First-principles data

We ran r2SCAN on orthorhombic LaInO3 (Pnma) and found that its thermal pressure coefficient along the a axis at 300 K is 3.2 MPa/K, its temperature derivative of thermal pressure in the b direction at 300 K is 3.5 MPa/K and its thermal pressure coefficient along the c axis at 300 K is 4.2 MPa/K.
When trigonal GST is calculated with r2SCAN+rVV10, the thermal pressure coefficient along the a axis at 300 K is 1.6 MPa/K, the temperature derivative of thermal pressure in the b direction at 300 K is 1.6 MPa/K and the thermal pressure coefficient along the c axis at 300 K is 1.4 MPa/K.